At the r2SCAN meta-GGA level, the Mössbauer signal from 155Gd nuclei in tetragonal Zr2Gd2O5Se2 [I4/mmm] shows a Gd Mössbauer isomer shift with respect to a source in SmPd3 of 0.62 mm/s, a quadrupole coupling eQV_zz at the Gd site of 2.57 mm/s, a Gd-site Vzz of 5.83 ×10²¹ V/m² and a Gd quadrupolar asymmetry parameter ηQ of 0.00.